Calculated properties

Task: estimate the r2SCAN result for EuZnSn (Pnma).
Answer: second-order elastic constant C$_{11}$ 71.4 GPa, second-order elastic constant C$_{12}$ 28.6 GPa, second-order elastic constant C$_{13}$ 31.0 GPa, second-order elastic constant C$_{22}$ 103 GPa, second-order elastic constant C$_{23}$ 39.2 GPa and second-order elastic constant C$_{33}$ 90.6 GPa

Q: What does HSE06 give for a defect pair of a boron-on-nitrogen antisite defect and a boron-on-nitrogen antisite defect in h-BN?
A: The transition level ε(+1/0) measured from the VBM is 0.80 eV, the transition level ε(+1/0) measured down from the CBM is 4.76 eV, the transition level ε(0/-1) measured from the VBM is 3.88 eV, the transition level ε(0/-1) measured down from the CBM is 1.67 eV, the transition level ε(-1/-2) measured from the VBM is 4.96 eV and the transition level ε(-1/-2) measured down from the CBM is 0.59 eV.

Task: estimate the DD-RSH-CAM result for Na2ZnSnSe4 (I-42m) (at 2 GPa).
Answer: calculated energy band gap 2.70 eV

Q: What does r2SCAN give for Zr2TiO (C2/c)?
A: The heat of formation is -1.48 eV atom⁻¹.

Q: What does r2SCAN+U shifted to the HSE06 gap give for Na$_3$MnCr$_2$O$_6$ (C2/m)?
A: The static index of refraction (electronic only) is 1.97, the optical permittivity ε$_{opt}$ is 3.87, the index of refraction n for 589 nm light is 2.02, the optical anisotropy Δn in the long-wavelength limit is 0.220, the refractive-index anisotropy at 589 nm is 0.255 and the Abbe value is 22.

Task: estimate the EAM (force field) result for CoCu (P$\bar{3}$m1) (remark: without LO-TO splitting).
Answer: top zone-centre optical mode 264 cm⁻¹

Q: What does r2SCAN give for LiBF$_4$·H$_2$O (Pnna)?
A: The electron band mass is 0.66 m₀.

Task: estimate the LDA result for BaMn$_2$Ge$_4$As$_3$ (Amm2).
Answer: energy of the FM state above the lowest magnetic order (collinear or noncollinear) 258 meV per magnetic atom

Q: What does r2SCAN give for K2(OH)Cl (P21/m)?
A: The K 3p orbital occupancy per atom is 6.0, the DOS-weighted average of E − E$_{VBM}$ over occupied K 3p states is -11.73 eV, the O 2p orbital occupancy per atom is 5.3, the DOS-weighted average of E − E$_{VBM}$ over occupied O 2p states is -0.95 eV, the H 1s orbital occupancy per atom is 0.3 and the DOS-weighted average of E − E$_{VBM}$ over occupied H 1s states is -3.84 eV.

Task: estimate the HSE06 with spin–orbit coupling result for CdGaON (Pca2$_1$).
Answer: equilibrium electron-hole pair density of the undoped crystal at 900 K 1.8e+15 cm^-3

Task: estimate the r2SCAN result for UPb$_3$ (Pm$\bar{3}$m).
Answer: average Bader volume of U 25.1 Å3 and average Bader volume of Pb 29.9 Å3

Task: estimate the r2SCAN result for YAuGa (Imm2).
Answer: DOS at the Fermi level 0.30 per eV per atom

Task: estimate the DD-r2SCANH result for Fr4ClBr3 (Pm-3m).
Answer: calculated min. direct gap 6.953 eV

Task: estimate the r2SCAN result for Mn3CoAs2 (P-4m2).
Answer: plasma energy ħω_p 2.20 eV, rms electron group velocity at E$_F$ 3.08 ×10⁵ m/s, product of electrical resistivity ρ and carrier mean free path λ 32.8 ×10⁻¹⁶ Ω m², ħω_p,min 0.69 eV, plasma frequency along the direction where it is highest 2.64 eV and ρλ product along the best axis 23.0 ×10⁻¹⁶ Ω m²

Task: estimate the r2SCAN result for NbCoIr (P6$_3$/mmc).
Answer: N(E$_F$) including spin-orbit coupling 0.52 per eV per atom and SOC-corrected cohesive energy 6.17 eV atom⁻¹

Q: What does r2SCAN give for the (112) facet of Ag$_6$GeO$_4$(SO$_4$) (I4$_1$/amd) (Ag termination above O)?
A: The tensile surface stress τ averaged over in-plane directions is -0.5 N/m.

Task: estimate the r2SCAN result for TiNi$_7$ (Fm$\bar{3}$m).
Answer: density of states N(E) averaged over approximately E$_F$ ± 0.4 eV 0.951 states/eV per atom, spin polarisation near the Fermi level -64.29 % and maximum atom-resolved spin moment 0.975 Bohr magnetons

Task: estimate the PBEsol result for KZnN3O6 (R3) (remark: doubtful).
Answer: direction-averaged hole mass m$_h$ (harmonic mean) 1.542 m₀

Task: estimate the r2SCAN result for 99Ru Mössbauer spectroscopy of RuGa$_3$ (P4$_2$/mnm).
Answer: δ(Ru) relative to metallic Ru -0.37 mm/s, quadrupolar coupling constant at the Ru nucleus 0.13 mm/s, principal component of the electric field gradient at the ruthenium site 1.73 ×10²¹ V/m² and electric field gradient asymmetry η at the ruthenium nucleus 0.42

Q: What does r2SCAN give for TmMgSn (I4/mmm)?
A: The ε$_1$ at 633 nm is 7.1 and the imaginary part of the dielectric function at 633 nm is 15.

Q: What does r2SCAN give for LiAlCr$_4$S$_8$ (F$\bar{4}$3m)?
A: The average spin moment per Cr atom including induced moments is 3 Bohr magnetons.

Task: estimate the r2SCAN result for CuHfF$_6$ (C2/m) (remark: has imaginary modes).
Answer: minimum phonon frequency (negative if imaginary) -47 cm⁻¹ and max. phonon frequency 674 cm⁻¹

Task: estimate the HISS result for Ni$_2$AuZn$_3$ (P4/mmm) (same cell size and shape as Ni$_2$AuCu$_3$).
Answer: lowest zone-centre optic mode frequency (negative when imaginary) 92.88 cm⁻¹

Task: estimate the r2SCAN+rVV10 result for C$_4$H$_6$CoN$_{14}$ (P$\bar{1}$).
Answer: heat of formation 0.22 eV atom⁻¹

Q: What does r2SCAN give for a neutral silicon vacancy in Sc$_2$FeSi$_2$ (C2/m) (under Si-rich conditions, 4i site with fractional coordinates 0.36, 0, 0.43)?
A: The unrelaxed E$_{form}$ is 3.46 eV and the net moment change is 0.5 Bohr magnetons.

Task: estimate the rVV10 result for a 2D sheet of Hf$_3$S$_4$Se$_2$ (P31m) (thickness of 4 layers).
Answer: surface electron affinity χ 5.21 eV

Q: What does r2SCAN+rVV10 give for C$_{10}$H$_{22}$Cl$_2$N$_2$O$_4$ (P$\bar{1}$)?
A: The first-neighbor distance r(H–N) is 1.03 Å, the first-neighbor distance r(C–H) is 1.09 Å, the first-neighbor distance r(C–O) is 1.25 Å and the first-neighbor distance r(C–Cl) is 1.80 Å.

Q: What does r2SCAN+rVV10 give for CsCaYCl$_6$ (P312)?
A: The heat of formation is -2.67 eV atom⁻¹.

Q: What does r2SCAN give for La$_2$Zn$_3$Sn$_3$ (Pmmm)?
A: The heat of formation is -0.41 eV atom⁻¹.

Task: estimate the r2SCAN result for Er4Pt9Al24 (P-1).
Answer: heat of formation -0.99 eV atom⁻¹

Q: What does r2SCAN give for SmMgTl (P$\bar{6}$2m)?
A: The worst-axis resistivity scaling figure of merit ρ$_0$ × λ is 221 ×10⁻¹⁶ Ω m².

Q: What does r2SCAN+rVV10 give for Tl$_2$SeS$_4$ (C2/m)?
A: The ⟨q$_{Bader}$⟩(Tl) is 0.63 e, the ⟨q$_{Bader}$⟩(Se) is 0.22 e and the ⟨q$_{Bader}$⟩(S) is -0.37 e.